HfRuCoP2 [I-4m2] / r²SCAN / product of resistivity and electron mean free path along the c direction 8.627 10⁻¹⁶ Ω m²
La2ZnTi3O10 [I-4m2] / r²SCAN / mean energy of the longitudinal polar phonons 71 meV
Pr3Tl5 [Cmcm] / r²SCAN / hyperbolic window width 0.00 eV / average interband ε₂ between 800 and 2500 nm 38
CuOsO3 [I4122] / r²SCANh / V/N 12.6 Å³/atom
Cs2TaBr2I4 [C2/m] / vdW-DF2 / DOS near E_F (about ±0.2 eV) 0.976 states/eV per atom
BaSn2Bi2 [R-3m] / r²SCAN+rVV10 / solar energy absorption of an opaque layer 43 % / light transmittance τ_v of a 10 nm layer 11 % / hyperbolic window width 0.00 eV / average interband ε₂ between 800 and 2500 nm 21
Na3AuTe2 [R-3c] / r²SCAN+rVV10 / E(VB) − E(VB−1) 0.12 eV
ThSn2 [Cmcm] / r²SCAN / mass density 9.09 g/cm^3 / energy above the lowest-energy combination of other phases -52 meV atom⁻¹ / E_coh 4.74 eV per atom / electronic density of states at the Fermi level N(E_F) 0.35 per eV per atom
Ca2PbSi3O9 [P-1] / r²SCAN+SOC / SOC-induced valence-band spin splitting 0.00 meV / valence-band linear Rashba/Dresselhaus spin-splitting coefficient 0.00 eV Å / conduction band spin-splitting energy 0.00 meV / k-linear conduction-band spin-splitting coefficient 0.00 eV Å
ordered SrSe0.25S0.75 [P4/mmm], free holes / HSE06+SOC / highest power factor normalised by the relaxation time at 300 K 4.4 ×10¹⁰ W/(m K² s) / highest power factor normalised by the relaxation time at 600 K 13 ×10¹⁰ W/(m K² s) / highest power factor normalised by the relaxation time at 900 K 29 ×10¹⁰ W/(m K² s)
C7H14O2Cl2 [P1] / r²SCAN+rVV10 and r²SCAN / α_e 1.92 / electron polaron binding energy E_p 64 meV / conduction-band polaron mass 1.7 m_e / mean energy of the longitudinal polar phonons 33 meV
Zr6CCl14 [Cmce] / r²SCAN / electric field gradient (EFG) V_zz at carbon nuclei -0.50 ×10²¹ V/m² / η_Q(C) 0.12
Ba2Ag4Sn3Sb [P-4m2], tin-119 Mössbauer spectra / r²SCAN / mean IS (vs. CaSnO3 or SnO2) 2.14 mm/s
CoSi2 [Cmce] / r²SCAN / worst-axis ρ_0λ 61.1 ×10⁻¹⁶ Ω m²
Hf2NbC3 [P-3m1] / r²SCAN / electric field gradient (EFG) V_zz at hafnium nuclei 2.11 ×10²¹ V/m² / η_Q(Hf) 0.00 / absolute value of the nuclear quadrupole coupling constant of hafnium 172 MHz / max. NQR freq. (Hf) 36.9 MHz / electric field gradient (EFG) V_zz at niobium nuclei -2.92 ×10²¹ V/m² / η_Q(Nb) 0.00
YNiAl2 [Cmcm] / HSE / V/N 17.7 Å³/atom
TlNiUS3 [Cmcm] / r²SCAN / N(E_F) including spin-orbit coupling 0.28 per eV per atom
CsTlBeF4 [P21/m] / HSE / computed direct gap E_g^dir 5.25 eV / computed energy gap including spin-orbit interaction 5.00 eV / computed direct band gap with SOC 5.00 eV
Sr2FeO3 [Immm] / r²SCAN+U / VB1–VB2 splitting in the spin channel of the VBM 0.67 eV
MgPt2Ga [P63/mmc] / mBEEF / DOS near E_F (about ±0.2 eV) 0.339 states/eV per atom
Hf6Te3Se [Amm2] / optB88-vdW (remark: doubtful: it includes the strain energy of another functional's geometry) / enthalpy of formation -0.71 eV per atom
WMo2S6 [P3m1] / HSE06+SOC / intrinsic Seebeck coefficient at 900 K with DOS scattering 483 uV/K
stannite Cu2ZnGeSe4 [I-42m], Sn substituting for Se (Sn_Se), 1 in every 16 substituted / HSE / computed ε(lowest unoccupied) − ε(highest occupied) 0.000 eV
LiNiN [Pmc21], double counting: following, bands: pbesol, kelvin: 600 / PBEsol+DMFT at 600 K, paramagnetic / paramagnetic DMFT band gap 0.0 eV / mass enhancement m*/m from DFT+DMFT 1.30 / γ_DMFT per f.u. 4.7 mJ/(mol K²) / maximum persistent local magnetic moment along one axis in the paramagnetic state (DMFT) 0.11 μ_B / maximum instantaneous local moment along a single axis (DMFT) 1.10 μ_B